Compound & Symmetry & Method & Result \\
\hline
CuPt-type Ga2AsSb & - & GGA-PBEsol & cell volume V (hexagonal axes) 307.8 Å³; number of atoms in the cell 12 \\
monoclinic CuAu5 & C2/m, no. 12 & EAM (force field) & cell volume V 194.1 Å³; number of atoms in the cell 12 \\